- HfVMo [Imma, #74]: r²SCAN intraband plasma frequency 4.08 eV, Fermi velocity v<sub>F</sub> (rms) 3.07 ×10⁵ m/s, ρ<sub>0</sub> × λ 10.2 ×10⁻¹⁶ Ω m², minimum plasma energy ħω_p 3.39 eV, ħω_p (max) 5.12 eV, resistivity–mean free path product along the best axis 7.36 ×10⁻¹⁶ Ω m²
- LiLaGe<sub>2</sub> [Pnma, #62]: r²SCAN intraband plasma frequency 2.01 eV, Fermi velocity v<sub>F</sub> (rms) 3.72 ×10⁵ m/s, ρ<sub>0</sub> × λ 48.0 ×10⁻¹⁶ Ω m², minimum plasma energy ħω_p 1.54 eV, ħω_p (max) 2.63 eV, resistivity–mean free path product along the best axis 31.3 ×10⁻¹⁶ Ω m²
- ZrCuAl [P-62m]: r²SCAN intraband plasma frequency 1.88 eV, Fermi velocity v<sub>F</sub> (rms) 2.47 ×10⁵ m/s, ρ<sub>0</sub> × λ 36.4 ×10⁻¹⁶ Ω m², minimum plasma energy ħω_p 1.87 eV, ħω_p (max) 1.88 eV, resistivity–mean free path product along the best axis 35.9 ×10⁻¹⁶ Ω m²
- CaAg<sub>4</sub>In<sub>2</sub> [R-3m, #166]: r²SCAN intraband plasma frequency 5.68 eV, Fermi velocity v<sub>F</sub> (rms) 8.89 ×10⁵ m/s, ρ<sub>0</sub> × λ 14.2 ×10⁻¹⁶ Ω m², minimum plasma energy ħω_p 4.75 eV, ħω_p (max) 6.10 eV, resistivity–mean free path product along the best axis 13.1 ×10⁻¹⁶ Ω m²
- beta-thorium disilicide: r²SCAN intraband plasma frequency 5.45 eV, Fermi velocity v<sub>F</sub> (rms) 7.50 ×10⁵ m/s, ρ<sub>0</sub> × λ 13.0 ×10⁻¹⁶ Ω m², minimum plasma energy ħω_p 4.34 eV, ħω_p (max) 5.93 eV, resistivity–mean free path product along the best axis 11.4 ×10⁻¹⁶ Ω m²
- CoRh4Al5 [P4/mmm]: r²SCAN intraband plasma frequency 4.18 eV, Fermi velocity v<sub>F</sub> (rms) 6.37 ×10⁵ m/s, ρ<sub>0</sub> × λ 20.3 ×10⁻¹⁶ Ω m², minimum plasma energy ħω_p 3.60 eV, ħω_p (max) 4.44 eV, resistivity–mean free path product along the best axis 17.7 ×10⁻¹⁶ Ω m²
- Hf<sub>4</sub>VIn<sub>3</sub> [P4/mmm, #123]: r²SCAN intraband plasma frequency 3.13 eV, Fermi velocity v<sub>F</sub> (rms) 3.15 ×10⁵ m/s, ρ<sub>0</sub> × λ 17.9 ×10⁻¹⁶ Ω m², minimum plasma energy ħω_p 2.11 eV, ħω_p (max) 3.52 eV, resistivity–mean free path product along the best axis 14.3 ×10⁻¹⁶ Ω m²
- Ba2Sb3 [Immm]: r2SCAN+rVV10 intraband plasma frequency 3.82 eV, Fermi velocity v<sub>F</sub> (rms) 6.96 ×10⁵ m/s, ρ<sub>0</sub> × λ 26.5 ×10⁻¹⁶ Ω m², minimum plasma energy ħω_p 0.67 eV, ħω_p (max) 5.92 eV, resistivity–mean free path product along the best axis 11.9 ×10⁻¹⁶ Ω m²
- SrMg<sub>11</sub>Zn [C2/m, #12]: r²SCAN intraband plasma frequency 4.39 eV, Fermi velocity v<sub>F</sub> (rms) 6.81 ×10⁵ m/s, ρ<sub>0</sub> × λ 18.7 ×10⁻¹⁶ Ω m², minimum plasma energy ħω_p 4.00 eV, ħω_p (max) 5.03 eV, resistivity–mean free path product along the best axis 15.4 ×10⁻¹⁶ Ω m²
- CaPdCuGa [R3m]: r²SCAN intraband plasma frequency 6.42 eV, Fermi velocity v<sub>F</sub> (rms) 8.30 ×10⁵ m/s, ρ<sub>0</sub> × λ 10.8 ×10⁻¹⁶ Ω m², minimum plasma energy ħω_p 3.86 eV, ħω_p (max) 7.37 eV, resistivity–mean free path product along the best axis 8.48 ×10⁻¹⁶ Ω m²
- Pd<sub>4</sub>Au<sub>4</sub>Zn [I4/mmm, #139]: r²SCAN intraband plasma frequency 6.22 eV, Fermi velocity v<sub>F</sub> (rms) 8.20 ×10⁵ m/s, ρ<sub>0</sub> × λ 11.0 ×10⁻¹⁶ Ω m², minimum plasma energy ħω_p 5.84 eV, ħω_p (max) 6.40 eV, resistivity–mean free path product along the best axis 10.6 ×10⁻¹⁶ Ω m²
- La<sub>2</sub>Ni<sub>4</sub>Ga<sub>3</sub>Ge [P-4m2, #115]: r²SCAN intraband plasma frequency 3.87 eV, Fermi velocity v<sub>F</sub> (rms) 3.86 ×10⁵ m/s, ρ<sub>0</sub> × λ 13.4 ×10⁻¹⁶ Ω m², minimum plasma energy ħω_p 2.73 eV, ħω_p (max) 4.32 eV, resistivity–mean free path product along the best axis 10.7 ×10⁻¹⁶ Ω m²